| Compound | Symmetry | Theory | Remark | Magnetic moment [μB per formula unit] |
|---|---|---|---|---|
| Sc2BaO4 | C2/c | DFT-r2SCAN | - | 0.00 |
| Dy2Pd3ZnSi4 | P-4m2 | DFT-r2SCAN | another spin order may be lower | 9.45 |
| Hf3MnSe7 | R-3 | r2SCAN+rVV10 | - | 0.00 |
| PbNb3 | P4/nmm | DFT-r2SCAN | - | 0.00 |
| AuRhCo | P4/nmm | DFT-PBEsol | another spin order may be lower | 2.04 |
| Fr2RbMnO4 | Imm2 | r2SCAN+U | - | 0.00 |
| NaSrP | P63/mmc | DFT-HSE06 | - | 0.00 |
| NbKS2 | P6_3/mmc | DFT-PBE | - | 0.00 |
| Cu5La3 | R-3m | DFT-r2SCAN | the magnetic order is undecided | 0.42 |
| Co3Sc2Sb2 | R3m | DFT-PBE | - | 1.1 |
| NiRhZnGa | I-4m2 | DFT-r2SCAN | - | 0.00 |
| InCs2BTe5 | P1 | r2SCAN+rVV10 | - | 0.00 |
| FeAg2F4 | P4_122 | DFT-r2SCAN | another spin order may be lower | 4.1 |
| Fe2MnSi | P4_2/mmc | DFT-PBEsol | - | 2.99 |
| Y5InAl2 | I4/mcm | DFT-r2SCAN | - | 1.33 |
| corundum-type Cr2O3 | - | MS2 | in its own antiferromagnetic order | 0.00 |
| LiSb2Te4 | R-3m | r2SCAN+D4 | - | 0.00 |
| Fe2Bi2O7 | Ima2 | DFT-r2SCAN | - | 0.00 |
| ClF | P21/c | r2SCAN+rVV10 | - | 0.00 |
| Sr2GeN2 | P4_2/mbc | DFT-r2SCAN | - | 0.00 |
| FeSb2 | Pnnm | DFT-r2SCAN | - | 0.42 |
| PdPtFe2 | Pmm2 | DFT-PBE | another spin order may be lower | 6.35 |
| Ni2Pt | C2/m | DFT-HSE06 | - | 2.39 |
| Mn3Mo | Cmcm | HLE17 | doubtful; another spin order may be lower | 7.73 |
| Cu2CoTi | Pmmm | DFT-PBE | - | 0.44 |
| CrV2Rb2O7 | P-42_1m | DFT-r2SCAN | another spin order may be lower | 4.00 |
| AlRuBi2O6 | C2/m | WC | another spin order may be lower | 0.78 |
| Ga3Co4Fe | P4/mmm | DFT-HSE06 | other calculations of this phase find no net moment | 7.86 |
| MnCoNi3MgO7 | C2/m | DFT-HSE06 | - | 4.00 |
| AgV3 | Pm-3n | DFT-r2SCAN | another spin order may be lower | 2.05 |
| RhFe4 | I4/m | DFT-PBEsol | - | 10.97 |
| CoCu2 | P-3m1 | optPBE-vdW | - | 1.50 |